Computed values

Formula; Space group; Method; Result
Mg2ZnNpO6; #146; r2SCAN+U; "first-neighbor distance r(Mg–O) 2.03 Å; first-neighbor distance r(Zn–O) 2.05 Å; first-neighbor distance r(Np–O) 2.06 Å"
EuS; #221; r²SCAN; first-neighbor distance r(Eu–S) 3.10 Å
CaPd2GeSi; #129; r²SCAN; "first-neighbor distance r(Pd–Si) 2.39 Å; first-neighbor distance r(Pd–Ge) 2.56 Å; first-neighbor distance r(Ca–Pd) 3.17 Å"
Sr2PdCu3Ge4; #115; r²SCAN; "first-neighbor distance r(Cu–Ge) 2.50 Å; first-neighbor distance r(Pd–Ge) 2.51 Å; first-neighbor distance r(Sr–Cu) 3.29 Å"